{"compound": "ThAgPO", "space_group": "P4/nmm", "method": "r²SCAN", "Cv(50 K) [J/(mol K)]": 28.4, "Cv(100 K) [J/(mol K)]": 55.2, "Cv(200 K) [J/(mol K)]": 80.8, "Cv(298 K) [J/(mol K)]": 90.0, "Cv(600 K) [J/(mol K)]": 97.2, "Cv(1000 K) [J/(mol K)]": 98.8}